First-principles data

formula & space group & method & spin magnetization [T] & experiment \\
\hline
CuFeCr₄S₈ & F4̄3m, no. 216 & r2SCAN + SOC & 0.34 & Fe0.5Cu0.5Cr2S4 (alloy, cation-ordered spinel, F-43m): saturation moment per atom 0.247 μB (298 K, room temperature, not low-temperature saturation, vibrating sample magnetometer) \\
Ti₂CrGe₂ & P4/mbm, no. 127 & r2SCAN + SOC & 0.17 & - \\
Li₂SrMnCl₆ & R3, no. 146 & r2SCAN + SOC & 0.25 & - \\
Co₅Ni₃ & I4̄m2, no. 119 & r2SCAN + SOC & 1.55 & - \\
TiV₃ & Cmcm, no. 63 & r2SCAN + SOC & 0.27 & - \\
Y2CoOs3 & R-3m & r2SCAN + SOC & 0.12 & - \\
LaCo₅Zn₇ & Imm2, no. 44 & r2SCAN + SOC & 0.45 & - \\
Y₂CuPdO₆ & P2₁/c, no. 14 & r2SCAN + SOC & 0.10 & - \\
Cr₂TaSe₆ & C2/m, no. 12 & r2SCAN + SOC & 0.31 & - \\
Fr₂LiGdBr₆ & Fm3̄m, no. 225 & r2SCAN + SOC & 0.24 & - \\
Cu₂Mn₃TiS₈ & R3̄m, no. 166 & r2SCAN + SOC & 0.52 & - \\
Ti3VGa2 & P-3m1 & r2SCAN + SOC & 0.07 & - \\